Crystal & Symmetry & System & Functional & Remark & Binding energy (positive if bound) for (Si$_{\mathrm{In}}$–V$_{\mathrm{Ga}}$)$^{-}$ from Si$_{\mathrm{In}}^{+}$ + V$_{\mathrm{Ga}}^{2-}$ [eV] & Binding energy (positive if bound) for (Si$_{\mathrm{In}}$–V$_{\mathrm{Ga}}$)$^{2-}$ from Si$_{\mathrm{In}}^{+}$ + V$_{\mathrm{Ga}}^{3-}$ [eV] \\
\hline
CuAu-I ordered InGaAs$_2$ & P$\bar{4}$m2, No. 115 & Si-vacancy pair (Si$_{\mathrm{In}}$–V$_{\mathrm{Ga}}$), ordered alloy structure & DFT-HSE06 & Si_In–v_Ga can rearrange into a lower defect; v_Ga can rearrange into a lower defect & 0.65 & 0.84 \\